DFT results

* monoclinic BiVO4 (bismuth vanadate) (space group C2/c): r²SCAN energy separation between the two highest valence bands 0.38 eV
* cubic C6 Cd1 Cs2 Fe1 N6 (space group Fm-3m): r²SCAN energy separation between the two highest valence bands 0.00 eV
* tetragonal Al1 Ga1 Sr1 Te4 (space group P4/nbm): r²SCAN+rVV10 energy separation between the two highest valence bands 0.00 eV
* rhombohedral Li4 Pm1 Te8 Tm3 (space group R-3m): r²SCAN+rVV10 energy separation between the two highest valence bands 0.00 eV